First-principles data

Formula, Space group, Theory, Remark, Total magnetic moment per formula unit [μB]
orthorhombic NdNiO3, -, DFT-r2SCAN, 4f moments left out, 1.0
RbK3AcBi3S8, R32, r²SCAN+rVV10, -, 0.00
YTeCl, Pmmn, r²SCAN+rVV10, -, 0.00
TlTeS, P21, r²SCAN+rVV10, -, 0.00
yttrium molybdenum selenide Y3MoSe6, R-3, DFT-r2SCAN, "doubtful: a missing or small moment may come from starting with too little spin, or none", 0.00
bismuth selenide Bi2Se3, Fddd, r²SCAN+D4, -, 0.00
La2Co3Al9 intermetallic, Cmcm, DFT-r2SCAN, the magnetic order is undecided, 0.69
Y2Hf2N3, C2/m, DFT-r2SCAN, -, 0.00
Cd5(OH)S4Cl, P21/m, HSE06+D3, -, 0.00
potassium copper vanadium sulfide KCu2VS4, Ama2, DFT-HSE06, -, 0.00
HfMnCo2, Fm-3m, DFT-r2SCAN, -, 5.13
Cs2NbSeBr5, I4mm, r²SCAN+rVV10, -, 0.00
strontium platinum bismuth hydride SrPtBiH, P3m1, DFT-PBE, -, 0.00
In2SeS2, R3m, r²SCAN+rVV10, -, 0.00
indium aluminum arsenide InAl3As4, I-42m, DFT-r2SCAN, -, 0.00
MgZn3Te4, I-42m, HSE06+D3, -, 0.00